Within r2SCAN+rVV10, Rb₃La₃CeS₈ (R3̄m) is found to have an electron DOS mass mde of 29 m0, a conduction-band effective DOS at room temperature of 3.9e+21 per cm³, an energy of the next conduction band above the lowest one of 0.15 eV, a mh* of 2.4 m0, a valence-band density-of-states effective mass of 5.5 m0 and a valence band effective density of states Nv at room temperature of 3.2e+20 per cm³.

Within r2SCAN+U, Mn₃Al₄Cr₂O₁₂ (C2/m) is found to have an electron DOS mass mde of 2.7 m0, a conduction-band effective DOS at room temperature of 1.1e+20 per cm³, an energy of the next same-spin conduction band above the lowest conduction band of 0.01 eV, a mh* of 22 m0, a valence-band density-of-states effective mass of 15 m0 and a valence band effective density of states Nv at room temperature of 1.5e+21 per cm³.

Within DFT-r2SCAN, SrPt(PO₄)₂ (C2/m) is found to have an electron DOS mass mde of 5.1 m0, a conduction-band effective DOS at room temperature of 2.9e+20 per cm³, an energy of the next conduction band above the lowest one of 0.58 eV, a mh* of 3.7 m0, a valence-band density-of-states effective mass of 6.1 m0 and a valence band effective density of states Nv at room temperature of 3.8e+20 per cm³.

MgGeTeO₆ (P3̄1c) was studied in DFT-r2SCAN, where its electron DOS mass mde equals 0.39 m0, its conduction-band effective DOS at room temperature equals 6.2e+18 per cm³, its energy of the next conduction band above the lowest one equals 1.04 eV, its mh* equals 5.4 m0, its valence-band density-of-states effective mass equals 13 m0 and its valence band effective density of states Nv at room temperature equals 1.2e+21 per cm³.

Within r2SCAN+rVV10, Rb₃KNp₂Se₆ (C2/m) is found to have an electron DOS mass mde of 17 m0, a conduction-band effective DOS at room temperature of 1.8e+21 per cm³, an energy of the next same-spin conduction band above the lowest conduction band of 0.07 eV, a mh* of 5.5 m0, a valence-band density-of-states effective mass of 5.3 m0 and a valence band effective density of states Nv at room temperature of 3.1e+20 per cm³.

Within DFT-r2SCAN, Cs₃KCu₂F₉ (P3̄m1) is found to have an electron DOS mass mde of 14 m0, a conduction-band effective DOS at room temperature of 1.4e+21 per cm³, an energy of the next same-spin conduction band above the lowest conduction band of 0.15 eV, a mh* of 48 m0, a valence-band density-of-states effective mass of 17 m0 and a valence band effective density of states Nv at room temperature of 1.8e+21 per cm³.

Mg₃AsN (R3̄c) was studied in DFT-r2SCAN, where its electron DOS mass mde equals 0.75 m0, its conduction-band effective DOS at room temperature equals 1.6e+19 per cm³, its energy of the next conduction band above the lowest one equals 0.00 eV, its mh* equals 0.59 m0, its valence-band density-of-states effective mass equals 0.64 m0 and its valence band effective density of states Nv at room temperature equals 1.3e+19 per cm³.

SrPtF₆ (R3̄m) was studied in DFT-r2SCAN, where its electron DOS mass mde equals 16 m0, its conduction-band effective DOS at room temperature equals 1.6e+21 per cm³, its energy of the next conduction band above the lowest one equals 0.00 eV, its mh* equals 8.7 m0, its valence-band density-of-states effective mass equals 17 m0 and its valence band effective density of states Nv at room temperature equals 1.8e+21 per cm³.

Experimentally, PbS (Fm-3m) has a hole mass of 0.1 m_e (approximate). PbS (lead(II) sulfide) (P6₃/mmc) was studied in r2SCAN+rVV10, where its electron DOS mass mde equals 0.54 m0, its conduction-band effective DOS at room temperature equals 1e+19 per cm³, its energy of the next conduction band above the lowest one equals 1.55 eV, its mh* equals 0.097 m0, its valence-band density-of-states effective mass equals 0.12 m0 and its valence band effective density of states Nv at room temperature equals 1e+18 per cm³.

Within DFT-r2SCAN, SrCuHgF₆ (C2) is found to have an electron DOS mass mde of 7.8 m0, a conduction-band effective DOS at room temperature of 5.5e+20 per cm³, an energy of the next same-spin conduction band above the lowest conduction band of 0.00 eV, an absolute energy difference between the majority- and minority-spin conduction band edges of 0.40 eV, a valence-band density-of-states effective mass of 20 m0 and a valence band effective density of states Nv at room temperature of 2.2e+21 per cm³.

IrCdTlH₆ (P312) was studied in DFT-r2SCAN, where its electron DOS mass mde equals 0.72 m0, its conduction-band effective DOS at room temperature equals 1.5e+19 per cm³, its energy of the next conduction band above the lowest one equals 2.94 eV, its mh* equals 0.81 m0, its valence-band density-of-states effective mass equals 2.6 m0 and its valence band effective density of states Nv at room temperature equals 1.1e+20 per cm³.

AgMgCr₂O₈ (C2/m) was studied in DFT-r2SCAN, where its electron DOS mass mde equals 8.5 m0, its conduction-band effective DOS at room temperature equals 6.2e+20 per cm³, its energy of the next same-spin conduction band above the lowest conduction band equals 1.38 eV, its mh* equals 9.9 m0, its valence-band density-of-states effective mass equals 13 m0 and its valence band effective density of states Nv at room temperature equals 1.2e+21 per cm³.